Ca₂PtSnO₆ (space group P2₁/c, no. 14), Er_Ca
functional: r2SCAN with HSE06 band edges
remark: further charges may be stable
ZPL position for hole capture by a center of charge 0: 2.21 eV
structural relaxation energy after a defect of charge 0 captures a hole: 0.81 eV
mean phonon energy Eph for capture of a hole by the 0 charge state: 61 meV
lower bound on the Huang–Rhys factor S for hole capture in charge state 0: 13.3
classical nonradiative hole-trapping barrier (defect charge 0 before capture): 0.60 eV
emission peak energy for radiative hole capture in charge state 0: 1.40 eV

InAsSe₃ (space group C2/m, no. 12), N_Se, crystallographic site 4i, (x, y, z) = (0.43, 0, 0.81)
functional: r2SCAN+rVV10 with HSE06 band edges
remark: further charges may be stable
zero-phonon line for electron capture in charge state 0: 0.56 eV
relaxation energy for electron capture in charge state 0: 0.29 eV
average phonon energy for electron capture in charge state 0: 37 meV
lower limit of the Huang-Rhys parameter for electron capture at q = 0: 7.8
classical ΔEb for nonradiative electron capture at charge 0: 0.07 eV